B6P (space group R-3m, rhombohedral)
functional: rev-vdW-DF2
volume of the conventional unit cell (hexagonal axes, 42 atoms): 367.1 Å³

V3B4 (space group Immm)
functional: r2SCAN
volume of the unit cell (14 atoms): 118.4 Å³